Computed values

As measured, TiO2 (P42/mnm) has an electronic permittivity of 7 (rutile, single crystal, direction not clearly stated) and a refractive index of 2.75 (rutile, visible light). DFT (PBE) gives rutile TiO2 (P42/mnm) a relative permittivity εr (electronic contribution, averaged over directions) of 7.924 and a direction-averaged n(0) of 2.815.